When AlGa2Rh3 (P4/mmm, no. 123) is calculated with BEEF-vdW (remark: without LO-TO splitting), the highest zone-center phonon is 335 cm-1.
When AlCdIO6 (P-31c, no. 163) is calculated with DFT (r2SCAN) (remark: without LO-TO splitting), the highest zone-center phonon is 786 cm-1.